First-principles data

C₁₆H₁₇NO₄ in P2₁, #4 by r2SCAN+rVV10 -> effective hole mass along a direction 2° from the a axis 24 m_e
Ir4 Sc1 Y3 in P4/mmm, #123 by PET-OMat-S (machine-learned potential) -> VRH shear modulus G 49.30 GPa, E_VRH 132.0 GPa, c11 186.4 GPa, c12 101.0 GPa, c13 113.6 GPa, c33 196.4 GPa
Eu2 O10 P3 in Cm, #8 by DFT (r2SCAN) -> log-log slope of magnetic moment versus volume 0.01, B 81.1 GPa
K4 Nb2 O23 Si8 in P1̄, #2 by DFT (r2SCAN) (remark: without LO-TO splitting) -> highest phonon wavenumber at q = 0 (without LO–TO splitting) 1188 cm^-1
TiVMo2O6 in R3 by PET-OMat-S (machine-learned potential) (remark: doubtful: the cell is unstable against strain in DFT) -> c44 84.30 GPa, νH 0.317, polycrystalline longitudinal sound velocity 6.867 km/s, polycrystalline transverse sound velocity 3.558 km/s, θD from elastic constants 521.0 K
Ca2 Pt1 Rh3 in R3̄m, #166, under 5 GPa by DFT (r2SCAN) -> mean atomic volume 17.3 Å3/atom
monoclinic HfO₂ in P2₁/c, #14, +4.5% [010]/[001] shear strain by HSE06+BSE -> n_BSE(589 nm) 2.221; vs experimental value: HfO2 (monoclinic, P21/c): refractive index 1.89 (film, at 630 nm, sputtered 180 min, 780 nm thick, spectrophotometry)
Au1 Co1 Ta1 in I4mm, #107 by DFT (r2SCAN) -> ħω_p (intraband, unscreened) 1.60 eV, energy of the lowest-lying plasmon 13.28 eV, solar-weighted absorptance of an optically thick sample 46 %, light transmittance τv of a 10 nm layer 13 %, mean interband ε″ (800–2500 nm) 21
Li1 Mo2 O8 Y1 in P1̄, #2, holes in the valence band by HSE06+SOC (remark: The holes are so heavy that they may hop rather than move in bands, which the calculation assumes) -> thermoelectric power at 900 K and a carrier density of 1e+18 cm⁻³ 839 μV K⁻¹, thermoelectric power at 900 K and a carrier density of 1e+19 cm⁻³ 641 μV K⁻¹, thermoelectric power at 900 K and a carrier density of 1e+20 cm⁻³ 442 μV K⁻¹, thermoelectric power at 900 K and a carrier density of 1e+21 cm⁻³ 243 μV K⁻¹
Hf2 V1 Zn1 in P4/mmm, #123 by DFT (r2SCAN) -> mean interband ε″ (800–2500 nm) 33
Ir1 O6 Y2 in P2₁/c, #14, absolute temperature 300 K by DFT (r2SCAN) -> median phonon group velocity (heat-carrying modes, κ_max direction) 2.4 km/s, median phonon lifetime (heat-carrying modes, κ_max direction) 14 ps
Ga₀.₈₇₅Al₀.₁₂₅P/Ga₀.₀₆₂₅Al₀.₉₃₇₅P interface on GaP(001) by HSE06+SOC -> Ec(Al₀.₉₃₇₅Ga₀.₀₆₂₅P) - Ec(Al₀.₁₂₅Ga₀.₈₇₅P) -0.509 eV, Ev(Al₀.₁₂₅Ga₀.₈₇₅P) - Ev(Al₀.₉₃₇₅Ga₀.₀₆₂₅P) 0.482 eV, calculated Eg(Al₀.₁₂₅Ga₀.₈₇₅P) 2.230 eV, calculated Eg(Al₀.₉₃₇₅Ga₀.₀₆₂₅P) 2.203 eV